DFT results

DFT-LDA gives Pt3Se4Te2 (P3m1, #156) a volume of the conventional unit cell (Z = 1) of 185.6 Å³.

SevenNet-0 (machine-learned potential) predicts that Pt3V (Pmmn, #59) has a unit-cell volume (8 atoms) of 120.2 Å³ and a volume per atom of 15.03 Å³.

r2SCAN meta-GGA gives In2CuAuNi2 (P-6m2, #187) a cell volume V (6 atoms) of 93.44 Å³ and a volume per atom of 15.57 Å³.

PET-OMAD-S (machine-learned potential) gives wurtzite CdS (P63mc) a unit cell volume of 99.01 Å³, a number of formula units Z of 2 and a volume per atom of 24.75 Å³.

DFT-LDA gives monoclinic hafnia a unit cell volume (12 atoms) of 133.4 Å³ and a volume per atom of 11.12 Å³.

r²SCAN+rVV10 predicts that InLiI2 (I41/amd, #141) has a unit cell volume of 558.4 Å³, a number of atoms in the cell of 16 and a volume per atom of 34.90 Å³.

PET-OMAD-S (machine-learned potential) gives WZrC (Ima2, #46) a unit cell volume of 156.5 Å³ and a number of atoms in the cell of 12.

GGA-PBEsol gives AlCu2B2 (Cmmm, #65) a unit-cell volume of 103.6 Å³ and a number of atoms in the cell of 10.

r²SCAN+rVV10 gives Li2SnF6 (lithium hexafluorostannate) (P-31m, #162) a conventional cell volume (9 atoms) of 93.96 Å³.

GGA-PBE gives VKO2S (P4mm, #99) a volume of the conventional unit cell (5 atoms) of 86.09 Å³ and a volume per atom of 17.22 Å³.

r2SCAN meta-GGA predicts that CrMoNb2 (Immm, #71) has a cell volume V (Z = 2) of 127.0 Å³.

HSE12s gives LiB6C (Amm2, #38) a conventional cell volume of 234.7 Å³ and a number of formula units Z of 4.

HSE06+D3 predicts that SbSeBr (antimony selenobromide) (P63mc, #186) has a unit cell volume of 181.7 Å³ and a number of atoms in the cell of 6.

GGA-PBEsol predicts that MnCo3 (Pm-3m, #221) (remark: doubtful) has a unit cell volume (4 atoms) of 40.17 Å³.

r²SCAN+U predicts that ReFePb2O6 (P4/mmm, #123) has a cell volume (10 atoms) of 125.4 Å³.

GGA-PBE gives Hf3SiO8 (Immm, #71) a unit cell volume (24 atoms) of 275.7 Å³.